Calculated properties

We ran SevenNet-l3i5 (machine-learned potential) on HfZr₂PbO₈ (No. 121) and found that its volume is 12.0 Å³ per atom. We ran r²SCAN+rVV10 on ordered W₀.₅Mo₀.₅Se₀.₇₅Te₁.₂₅ (No. 156) (-3% isotropic strain within the (0001) plane) and found that its energy relative to the unstrained cell is 25.95 meV/atom and its mean in-plane stress, positive in tension is -6.055 GPa. When the cubic antiperovskite La₃AlN(210) surface is calculated with r²SCAN, the work function is 2.62 eV. When Li₂CaSnBr₆ (No. 146) is calculated with r²SCAN+rVV10, the electron mass (in the ab plane) is 1.0 m_e and the electron mass (along c) is 1.8 m_e. When Zn₄Ga (No. 12) is calculated with r²SCAN, the width of hyperbolic range is 0.00 eV and the mean interband ε2 from 800 to 2500 nm is 29. When (H₃S)(BF₄) (No. 2) is calculated with r²SCAN+rVV10 shifted to the HSE06 gap, the refractive index at 589 nm (at 14° from a) is 1.46, the refractive index at 589 nm (at 7° from b) is 1.48 and the refractive index at 589 nm (nearly perpendicular to the ab plane) is 1.51. When TaAs (No. 63) is calculated with DFT-LDA, the calculated band gap is 0.00 eV. We ran r²SCAN on ordered TiGe₁.₅Si₀.₅ (No. 20) (remark: metallic, and in good metals electrons carry most of the heat) and found that its electronic thermal conductivity by Wiedemann Franz at 300 K is 53 W/(m K), its bulk over shear modulus is 1.30, its longitudinal sound speed is 6.49 km/s, its transverse sound speed is 4.00 km/s, its mean sound speed is 4.41 km/s, its Debye temperature is 529 K and its minimum lattice thermal conductivity is 1.3 W/(m K). When the (021) surface of SmSnBi (Cmcm) is calculated with r²SCAN+rVV10, the surface energy is 0.92 J/m². When Li₄CdGe₂S₇ (No. 9) is calculated with r²SCAN, the volume is 20.9 Å³ per atom. We ran r²SCAN on WPd₂Pt₃ (No. 65) and found that its mean Bader charge (W) is 1.38 e, its mean Bader charge (Pd) is -0.07 e and its mean Bader charge (Pt) is -0.41 e. When TiSi3O8 (P2/m) (+1% biaxial strain in the (001) plane) is calculated with PBE0, the calculated smallest direct gap is 3.583 eV. We ran PBEsol+DMFT at 600 K with a fixed double counting on Ru₂CrGa (No. 225) (double counting: fixed, kelvin: 600) and found that its magnetic ions' share of the states at the poorer edge of the gap by DMFT, taken as 0 if there is no gap or a wide band sets it is 0.00 %. When AuAs (No. 131) is calculated with r²SCAN, the daylight through a 10 nm film is 28 %, the width of hyperbolic range is 0.70 eV and the mean interband ε2 from 800 to 2500 nm is 8.8. We ran r²SCAN on Au4InBi (Cmcm) and found that its volume is 21.1 Å³ per atom. When HfGe₂ (No. 63) (biaxially strained by -4.5% in the (010) plane, cell otherwise fixed) is calculated with MACE-MPA-0 (machine-learned potential), the lowest optical phonon at the zone centre (negative if imaginary) is 82.87 cm⁻¹. We ran r²SCAN on Ca2AlSn2 (C2/m) and found that its elastic constant (C44) is 19.3 GPa, its elastic constant (C55) is 26.4 GPa, its elastic constant (C66) is 14.2 GPa, its elastic constant (C15) is -1.4 GPa, its elastic constant (C25) is 3.4 GPa and its elastic constant (C35) is -1.3 GPa. When K4UO5 (P-1) is calculated with r²SCAN, the elastic constant (C24) is -2.2 GPa, the elastic constant (C25) is -1.0 GPa, the elastic constant (C26) is -11.1 GPa, the elastic constant (C34) is 4.3 GPa, the elastic constant (C35) is -1.6 GPa and the elastic constant (C36) is 1.6 GPa. When Ag3Au2 (I4/mmm) is calculated with r²SCAN+rVV10, the shear modulus is 32 GPa and the Young's modulus is 89 GPa. We ran r²SCAN on CsRhTeO₆ (No. 149) and found that its electron density of states mass is 8.6 m_e, its effective density of conduction states at 300 K is 6.3e+20 per cm³, its distance to the next conduction band of its spin is 0.06 eV, its hole mass is 7.3 m_e, its hole density of states mass is 7.2 m_e and its effective density of valence states at 300 K is 4.9e+20 per cm³. We ran HSE12s+SOC on an atomically thin sheet of NiTe (No. 160) (layer count 1) and found that its work function is 5.20 eV. When Tl₃BiF₆ (No. 12) is calculated with r²SCAN, the energy above hull is 49 meV/atom, the cohesive energy is 3.52 eV/atom, the density is 7.31 g/cm³ and the formation energy with spin-orbit coupling is -2.025 eV/atom. We ran r²SCAN on TlCuIO₆ (No. 149) and found that its magnetisation is 0.12 T and its spin polarisation at Fermi level is -86 %. When In2Sb(PF6)2Cl3 (P1) is calculated with HSE, the calculated band gap is 4.62 eV.